Calculated properties

## magnesium chromium nitride Mg₃CrN₄ (Pmn2₁), absolute temperature 600 K
r2SCAN meta-GGA results
lattice thermal conductivity along the a axis: 13 W m-1 K-1
phonon thermal conductivity along b: 10 W m-1 K-1
lattice thermal conductivity along the c axis: 13 W m-1 K-1

## Ti2PtCu2AuZn2 (P-4m2)
r2SCAN meta-GGA results
ε_1 at 633 nm: 0.61
dielectric loss factor ε″ at 633 nm wavelength: 18

## L12 TiAl₃
PBEsol+DMFT results
max. long-lived d moment (PM state): 0.163 μ_B
maximum equal-time d-shell moment: 1.656 μ_B

## half-Heusler NdPdBi
r2SCAN+rVV10 results
Nd phonon band center: 117 cm-1
Pd phonon band center: 108 cm-1
Bi phonon band center: 92 cm-1

## aluminum titanium oxide AlTi₂O₅ (Cmcm)
HSE06 hybrid DFT results
calculated bandgap energy: 0.40 eV

## beta-RuP₄, (112̄) face, P-terminated, with P, 2 P, P, P and 3 Ru beneath
r2SCAN meta-GGA results
workfunction: 5.14 eV

## rubidium thallium holmium chloride RbTl₂HoCl₆ (R3)
HSE06 hybrid DFT results
remark: 4f levels left out
calculated bandgap energy: 5.25 eV

## rubidium protactinium vanadium oxide RbPaVO₅ (C2/c)
r2SCAN meta-GGA results
magnetization M: 0.12 Bohr magnetons per atom

## SrPt₂Au₃ intermetallic (P6/mmm)
r2SCAN meta-GGA results
remark: metallic, and in good metals electrons carry most of the heat
bulk modulus divided by modulus of rigidity: 2.86
longitudinal elastic wave velocity (v_l): 3.60 km s⁻¹
shear wave velocity: 1.76 km s⁻¹
average elastic wave velocity v_m: 1.97 km s⁻¹
θ_D: 216 K
κ_ph,min: 0.53 W m-1 K-1

## sodium tantalum nitride NaTaN₂ (Cm)
HSE06 hybrid DFT results
V/N: 11.9 Å^3/atom

## sodium lithium gallium arsenide Na₂LiGaAs₂ (Cmce)
r2SCAN shifted to the HSE06 gap results
static index of refraction (electronic only): 2.90
high-frequency relative permittivity: 8.42
real refractive index (589 nm): 3.51
birefringence in the long-wavelength limit: 0.204
589 nm birefringence: 0.378
direct optical absorption onset E_onset at 1 μm⁻¹: 1.62 eV

## La2NiCu2 (C2/m)
r2SCAN meta-GGA results
partial DOS of La 5d states at E_F per eV and La atom: 0.78
partial DOS of La 4f states at E_F per eV and La atom: 0.074
partial DOS of Ni 3d states at E_F per eV and Ni atom: 0.28
partial DOS of Cu 3d states at E_F per eV and Cu atom: 0.067